Compound  Symmetry  System  Method  Remark  Result
V₃S₄ (trivanadium tetrasulfide)  P6₃/m  (101̄0) face, outermost layer a half-occupied layer of S, subsurface V  r²SCAN  -  work function Φ 5.25 eV
HfGe2Si3N8  C2/m  Sn substituting for Si (6-fold site), 1 in 6  GGA-PBEsol  -  substitution energy 3.11 eV
Sc₃TiCo₄  P4/mmm  -  r²SCAN  -  relative change in magnetic moment per unit volumetric strain, (dM/M)/(dV/V) 1.97; inverse volume compressibility 114 GPa
MgTeO₄  P2₁/c  at a temperature of 600 K  r²SCAN  -  50% quantile of the κ_L-weighted phonon frequency distribution 101 cm^-1; 90% quantile of the κ_L-weighted phonon frequency distribution 246 cm^-1
Lu2Zn2AsSbO2  P4mm  -  r2SCAN+rVV10  -  average volume per atom 17.4 Å^3/atom
AgRhGeS4  Imma  electrons  r2SCAN + SOC  The undoped crystal's own electrons and holes change the coefficient by 10 μV/K or more up to 10¹⁸ per cm³ at 900 K, and the second set's often at heavier doping and lower temperature too. Those values hang on the gap, and on giving electrons and holes the same relaxation time. r2SCAN usually makes a gap too narrow. HSE06 gives these bands a gap of 1.52 eV  peak τ-scaled power factor σS²/τ at 300 K 15 ×10¹⁰ W/(m K² s); peak τ-scaled power factor σS²/τ at 600 K 48 ×10¹⁰ W/(m K² s); peak τ-scaled power factor σS²/τ at 900 K 73 ×10¹⁰ W/(m K² s)
BaCa₂Br₆  P3̄1m  -  r²SCAN  -  magnetic moment per atom 0.00 μB per atom
LiCa₂ReN₄  P2₁/m  -  r²SCAN  -  energy above the convex hull 0.0 meV per atom; cohesive energy (E_coh) 5.10 eV per atom; ρ_calc 5.16 g/cm³; formation enthalpy with spin-orbit coupling -1.037 eV per atom
Ti₂Ge  I4/mcm  -  PET-OMat-S (machine-learned potential)  -  average volume per atom 16.4 Å^3/atom
Rb₃VSe₄  I4̄3m  -  r2SCAN+rVV10  -  energy above the convex hull 66 meV per atom; cohesive energy (E_coh) 3.49 eV per atom; ρ_calc 3.84 g/cm³
BaCu₂Ge  P6₃/mmc  -  r²SCAN  -  shear modulus μ 24.4 GPa; Young's modulus E 64.4 GPa; Poisson ratio 0.32; ρ_calc 6.34 g/cm³; inverse volume compressibility 57.4 GPa; universal elastic anisotropy index 3.2
baddeleyite (zirconium(IV) oxide)  -  titanium on the zirconium site next to lanthanum on the zirconium site  HSE  the host may rearrange around La_Zr–Ti_Zr(+1)  transition level ε(+/0) measured from the VBM 0.31 eV; donor ionization energy (+/0) 4.89 eV
Im-3m Mo(110) on Fm-3m Pd(110)  -  -  r2SCAN+rVV10  -  W_sep 4.80 J/m^2; shortest distance across the interface 2.53 Å; work function difference (Mo minus Pd) -0.230 eV
AgVICl₆  P1  -  r2SCAN+rVV10  -  EFG V_zz (Ag) 3.65 ×10²¹ V/m²; asymmetry parameter of the electric field gradient at Ag 0.14; EFG V_zz (V) 11.3 ×10²¹ V/m²; asymmetry parameter of the electric field gradient at V 0.08; magnitude of e²qQ/h at the V site 14.2 MHz; highest nuclear quadrupole resonance frequency of vanadium 3.05 MHz
HfZrO₄ (hafnium zirconate)  Pc  yttrium on the zirconium site next to scandium on the hafnium site, atomically ordered alloy  HSE  the host may rearrange around Sc_Hf–Y_Zr(+2); the host may rearrange around Sc_Hf(+1); the host may rearrange around Y_Zr(+1)  binding energy (> 0 is attractive) for Fermi level at the host's own trapped hole's level 0.91 eV
Y2Se3  C2/m  -  HSE06 + SOC  -  Seebeck coefficient S of the undoped material at 900 K -361 μV/K
Cu3VSe4  P-43m  (100) surface, ending in half a plane of Cu over 2 Se, from the bulk band edges  HSE  -  surface electron affinity 3.14 eV
TiRh₂Zn  P4/mmm  -  r²SCAN  -  unscreened plasma energy of the conduction electrons 2.57 eV; lowest unscreened intraband plasma energy over electric-field directions 2.36 eV; lowest bulk plasmon energy 13.78 eV; fraction of incident sunlight absorbed by an opaque specimen 42 %; luminous transmittance of a 10 nm thick film 13 %; hyperbolic window width 0.00 eV
Mn₂TiAl  P4/mmm  -  r²SCAN  -  interband contribution to ε_2 at 0.5 eV 21; interband contribution to ε_2 at 0.75 eV 25; interband contribution to ε_2 at 1 eV 31; interband contribution to ε_2 at 1.25 eV 31; interband contribution to ε_2 at 1.5 eV 26; interband contribution to ε_2 at 2 eV 18
Rh₂Ga  I4/mmm  -  r²SCAN  -  ε′(633 nm) -3.0; imaginary relative permittivity (2nk) at 633 nm 26
Au₅Sn  P1̄  -  r²SCAN  -  EFG V_zz (Sn) 3.41 ×10²¹ V/m²; asymmetry parameter of the electric field gradient at Sn 0.91
CaGaN  P4/nmm  -  HSE06 + SOC  -  thermoelectric power of the undoped crystal parallel to the a axis at 300 K -4 μV/K; thermoelectric power of the undoped crystal parallel to the a axis at 600 K -9 μV/K; thermoelectric power of the undoped crystal parallel to the a axis at 900 K -13 μV/K; c-axis Seebeck coefficient α_c (undoped, T = 300 K) 3 μV/K; c-axis Seebeck coefficient α_c (undoped, T = 600 K) 6 μV/K; c-axis Seebeck coefficient α_c (undoped, T = 900 K) 8 μV/K
MgO (magnesium monoxide)  -  cobalt hopping between interstitial positions, rock-salt, 1+ charge state, unpaired electrons: 2  RPA+ on HSE06's orbitals  this method missed its lab check  three-dimensional diffusion barrier 0.31 eV
Sc₄Ru₂ZnSn  R3̄m  -  r²SCAN  -  DOS at E_F 0.45 per eV per atom
GeSiS₂Se₂  C2  -  LDA  -  Hill-averaged shear modulus G_H 16.07 GPa; Young's modulus (Voigt–Reuss–Hill average) 40.03 GPa; ν_H 0.246; longitudinal sound velocity v_l (polycrystalline) 3.515 km s⁻¹; S-wave velocity of the polycrystalline material 2.041 km s⁻¹
Cu(C₄H₄N₂)(SCN)  P2₁  -  r2SCAN+rVV10  -  effective mass of holes in the b direction 0.91 mₑ; hole eff. mass (a direction) 3.0 mₑ
Ba₃SrSi₂  Pmc2₁  -  r²SCAN  -  root mean square displacement (RMSD) of Ba along the crystallographic a axis at 298 K 0.136 Å; u_rms(Ba) along b at 298 K 0.131 Å; root mean square atomic displacement (Ba, ∥ c, 298 K) 0.150 Å; root mean square displacement (RMSD) of Sr along the crystallographic a axis at 298 K 0.181 Å; u_rms(Sr) along b at 298 K 0.149 Å; root mean square atomic displacement (Sr, ∥ c, 298 K) 0.142 Å
half-Heusler TiIrSb  -  -  r²SCAN  -  lowest optical phonon frequency at Γ (imaginary shown as negative) 192.6 cm^-1; average κ_L at 300 K 22.13 W m⁻¹ K⁻¹; lattice thermal conductivity (κ_xx + κ_yy + κ_zz)/3 at 300 K with one isotope per element 22.53 W m⁻¹ K⁻¹
ScMg₃Cu₈  R3m  -  r²SCAN  -  reflection dip wavelength λ_dip 460 nm; dip reflectance 57 %
CoAl₂TeO₈  Cmmm  -  r2SCAN+U  -  energy above the convex hull 76 meV per atom; ρ_calc 5.41 g/cm³; formation enthalpy with spin-orbit coupling -2.032 eV per atom
La₂Si₂O₇ (lanthanum pyrosilicate)  P1  chlorine on the oxygen site (site 11 of 14), 1/28 substitution  HSE  doubtful: a hybrid seldom loses a moment, so this one has probably kept a false state from its start  calculated largest energy gap near the Fermi level 5.588 eV; calculated E_gap (HOMO-LUMO) 0.000 eV; total magnetization of the cell 0.000 μ_B; maximum atom-resolved spin moment 0.000 μ_B
Fm-3m SrTe(100) on F-43m AlSb(110)  -  -  r2SCAN+rVV10 with HSE06 band edges  -  band offset VBM(SrTe) − VBM(AlSb) -0.59 eV; band offset CBM(SrTe) − CBM(AlSb) 0.05 eV